Computed values

AMSET without the carriers' screening of phonons (r2SCAN's bands fitted to HSE06's, with spin-orbit coupling) run on Ga4GeSb2Te (I-42m, tetragonal), temperature: 600, bands: hse06, carriers: electrons, doping: 19 finished: intrinsic electron–polar-phonon scattering rate at 600 K = 13.6 per ps, AMSET thermopower at n = 10¹⁹ cm⁻³ and T = 600 K = -240 μV/K
AMSET without the carriers' screening of phonons (r2SCAN's bands fitted to HSE06's, with spin-orbit coupling) run on CsGaSb3As (Pnma, orthorhombic), temperature: 600, bands: hse06, carriers: electrons, doping: 19 finished: intrinsic electron–polar-phonon scattering rate at 600 K = 60.8 per ps, AMSET thermopower at n = 10¹⁹ cm⁻³ and T = 600 K = -425 μV/K